First-principles data

the orthorhombic zinc germanium nitride(100) surface (Pna21) (outermost layer ZnGeN2, subsurface ZnGeN2, from the bulk band edges) was studied in HSE06, where its VBM depth below vacuum equals 6.6 eV.